Calculated properties

## ZnSi2O5 (Cccm)
r2SCAN, of the electrons alone, at long wavelengths results
birefringence Δn: 0.046
index of refraction (n): 1.540

## CdF5Lu (R-3)
PBE0, of the electrons alone, at long wavelengths results
birefringence Δn: 0.001
index of refraction (n): 1.551